compound, system, method, remark, result
non-crystalline Si0.4N0.4O0.2, "substitutional F on the O site, mean over sites", DFT-HSE06, this method missed its lab check in oxides; a learned potential made the glass; only 3 of 6 sites gave a value, "vertical CTL (0 → -1) vs. VBM 4.74 eV; unrelaxed charge transition level, energy below E_CBM, 0 → -1 in the 0 geometry -0.08 eV"
non-crystalline Al0.25Si0.125O0.625, "substitutional C on the O site, mean over sites", DFT-HSE06, this method missed its lab check; a learned potential made the glass; HSE06 spreads holes too much in silica, "vertical CTL (-2 → -1) vs. VBM 2.48 eV; unrelaxed charge transition level, energy below E_CBM, -2 → -1 in the -2 geometry 3.26 eV"
non-crystalline In0.1429Ga0.1429Zn0.1429O0.5714, "In on the Ga site, mean over sites", DFT-HSE06, this method missed its lab check; a learned potential made the glass, "vertical CTL (+1 → 0) vs. VBM 1.69 eV; unrelaxed charge transition level, energy below E_CBM, +1 → 0 in the +1 geometry 1.07 eV"
non-crystalline N0.5714Si0.4286, "substitutional Zr on the Si site, mean over sites", DFT-HSE06, this method missed its lab check in oxides; a learned potential made the glass; only 1 of 6 sites gave a value, "vertical CTL (+1 → 0) vs. VBM 1.23 eV; unrelaxed charge transition level, energy below E_CBM, +1 → 0 in the +1 geometry 3.25 eV"
amorphous HfSiO4, "Mn on Si's site, mean over sites", DFT-HSE06, this method missed its lab check; a learned potential made the glass, "vertical CTL (+1 → 0) vs. VBM 2.81 eV; unrelaxed charge transition level, energy below E_CBM, +1 → 0 in the +1 geometry 3.12 eV; vertical CTL (0 → -1) vs. VBM 3.88 eV; unrelaxed charge transition level, energy below E_CBM, 0 → -1 in the 0 geometry 2.06 eV; vertical CTL (-1 → 0) vs. VBM 0.70 eV; unrelaxed charge transition level, energy below E_CBM, -1 → 0 in the -1 geometry 5.24 eV"
non-crystalline Zr0.1818Al0.1818O0.6364, "substitutional Si on the O site, mean over sites", DFT-HSE06, this method missed its lab check; a learned potential made the glass; only 1 of 6 sites gave a value, "vertical CTL (+2 → +1) vs. VBM 4.66 eV; unrelaxed charge transition level, energy below E_CBM, +2 → +1 in the +2 geometry 0.40 eV"
non-crystalline Si0.3333O0.6667, "substitutional Pt on the Si site, mean over sites", DFT-HSE06, this method missed its lab check; a learned potential made the glass; HSE06 spreads holes too much in silica, "vertical CTL (-1 → 0) vs. VBM 2.23 eV; unrelaxed charge transition level, energy below E_CBM, -1 → 0 in the -1 geometry 5.27 eV; vertical CTL (-1 → -2) vs. VBM 6.76 eV; unrelaxed charge transition level, energy below E_CBM, -1 → -2 in the -1 geometry 0.73 eV; vertical CTL (-2 → -1) vs. VBM 4.11 eV; unrelaxed charge transition level, energy below E_CBM, -2 → -1 in the -2 geometry 3.38 eV"
non-crystalline Ga0.4O0.6, "interstitial Ti atom, mean over sites", DFT-HSE06, this method missed its lab check; a learned potential made the glass; only 1 of 6 sites gave a value, "vertical CTL (0 → +1) vs. VBM 3.39 eV; unrelaxed charge transition level, energy below E_CBM, 0 → +1 in the 0 geometry 0.31 eV"
non-crystalline Zr0.3333O0.6667, "substitutional Ti on the Zr site, mean over sites", DFT-HSE06, this method missed its lab check; a learned potential made the glass, "vertical CTL (+1 → 0) vs. VBM 2.58 eV; unrelaxed charge transition level, energy below E_CBM, +1 → 0 in the +1 geometry 2.70 eV; vertical CTL (0 → -1) vs. VBM 4.91 eV; unrelaxed charge transition level, energy below E_CBM, 0 → -1 in the 0 geometry 0.30 eV; vertical CTL (-1 → 0) vs. VBM 2.37 eV; unrelaxed charge transition level, energy below E_CBM, -1 → 0 in the -1 geometry 2.84 eV"
non-crystalline Al0.4286N0.1429O0.4286, "substitutional La on the Al site, mean over sites", DFT-HSE06, this method missed its lab check in oxides; a learned potential made the glass; only 1 of 6 sites gave a value, "vertical CTL (0 → -1) vs. VBM 5.43 eV; unrelaxed charge transition level, energy below E_CBM, 0 → -1 in the 0 geometry -0.77 eV"
non-crystalline Al0.5N0.5, "interstitial H atom, mean over sites", DFT-HSE06, this method missed its lab check in oxides; a learned potential made the glass; only 1 of 6 sites gave a value, "vertical CTL (0 → +1) vs. VBM 1.48 eV; unrelaxed charge transition level, energy below E_CBM, 0 → +1 in the 0 geometry 1.91 eV; vertical CTL (-1 → 0) vs. VBM 0.30 eV; unrelaxed charge transition level, energy below E_CBM, -1 → 0 in the -1 geometry 3.43 eV"
non-crystalline Al0.4O0.6, "substitutional Ti on the Al site, mean over sites", DFT-HSE06, this method missed its lab check; a learned potential made the glass; only 2 of 6 sites gave a value, "vertical CTL (0 → -1) vs. VBM 6.31 eV; unrelaxed charge transition level, energy below E_CBM, 0 → -1 in the 0 geometry -0.70 eV"
amorphous ZrSiO4, "Ti on Zr's site, mean over sites", DFT-HSE06, this method missed its lab check; a learned potential made the glass; only 1 of 6 sites gave a value, "vertical CTL (0 → +1) vs. VBM -0.39 eV; unrelaxed charge transition level, energy below E_CBM, 0 → +1 in the 0 geometry 5.89 eV; vertical CTL (-2 → -1) vs. VBM 4.14 eV; unrelaxed charge transition level, energy below E_CBM, -2 → -1 in the -2 geometry 1.36 eV"
amorphous HfO2, "Ti on Hf's site, mean over sites", DFT-HSE06, this method missed its lab check; a learned potential made the glass, "vertical CTL (+1 → 0) vs. VBM 2.53 eV; unrelaxed charge transition level, energy below E_CBM, +1 → 0 in the +1 geometry 3.12 eV; vertical CTL (0 → -1) vs. VBM 4.95 eV; unrelaxed charge transition level, energy below E_CBM, 0 → -1 in the 0 geometry 0.66 eV; vertical CTL (-1 → 0) vs. VBM 2.72 eV; unrelaxed charge transition level, energy below E_CBM, -1 → 0 in the -1 geometry 2.89 eV"
"hydrogenated amorphous silicon, with 10% H", "H vacancy, mean over sites", DFT-HSE06, this method missed its lab check in oxides; a learned potential made the glass; only 1 of 6 sites gave a value, "vertical CTL (-1 → 0) vs. VBM 0.62 eV; unrelaxed charge transition level, energy below E_CBM, -1 → 0 in the -1 geometry 0.93 eV"
non-crystalline La0.4O0.6, "substitutional Sb on the La site, mean over sites", DFT-HSE06, this method missed its lab check; a learned potential made the glass, "vertical CTL (+1 → +2) vs. VBM 1.03 eV; unrelaxed charge transition level, energy below E_CBM, +1 → +2 in the +1 geometry 3.72 eV; vertical CTL (+1 → 0) vs. VBM 3.43 eV; unrelaxed charge transition level, energy below E_CBM, +1 → 0 in the +1 geometry 1.32 eV; vertical CTL (0 → +1) vs. VBM 0.13 eV; unrelaxed charge transition level, energy below E_CBM, 0 → +1 in the 0 geometry 4.62 eV"